First-principles data

compound & symmetry & method & remark & heat of formation [eV atom⁻¹] \\
\hline
VPtSi & P63/mmc & r²SCAN & - & -0.69 \\
Nb2MoSe6 & C2/m & r²SCAN+SOC & doubtful: it includes the strain energy of another functional's geometry & -0.84 \\
vacancy-ordered double perovskite cesium hexabromostannate & - & r²SCAN+rVV10 & - & -1.46 \\
monoclinic Mg$_2$O$_8$Si$_3$ & C2/m, monoclinic & PBEsol+D3(BJ) & doubtful: it includes the strain energy of another functional's geometry & -2.93 \\